Computed values

r²SCAN run on La2IrCu3Ga4 (space group P-4m2) finished: DOS at EF = 0.56 per eV per atom
r²SCAN+rVV10 run on Ba2SiAsP (space group Pmmn) finished: DOS at EF = 0.22 per eV per atom
r²SCAN run on Sc2ZrFe (space group Cmcm) finished: DOS at EF = 0.75 per eV per atom
r²SCAN run on HfPdPtCu (space group I-4m2) finished: DOS at EF = 0.35 per eV per atom
r²SCAN run on ZrMo3Fe8 (space group P3m1) finished: DOS at EF = 0.63 per eV per atom
r²SCAN run on Pt3Cu2In (space group Cmmm) finished: DOS at EF = 0.32 per eV per atom
r²SCAN run on Mn2Ni5As3 (space group Cmc2_1) finished: DOS at EF = 0.52 per eV per atom
r²SCAN run on Ca2PdGa3Al4 (space group P-4m2) finished: DOS at EF = 0.27 per eV per atom